Sr3Al2Ge2 in Immm | r²SCAN | EPC constant λ 0.29 | Σλ_ν/λ for the three lowest phonon branches (ν = 1–3) 11 % | superconducting transition temperature 0.00 K | Tc (anisotropic) 0.00 K | γ (with electron-phonon mass enhancement) 5.7 mJ/(K² mol of formula units) | total DOS at the Fermi level (both spins) 0.27 per eV per atom
B2 RhGa in Pm-3m | HSE06+SOC | undoped Seebeck coefficient at 300 K -3 μV/K | undoped Seebeck coefficient at 600 K -6 μV/K | undoped Seebeck coefficient at 900 K -9 μV/K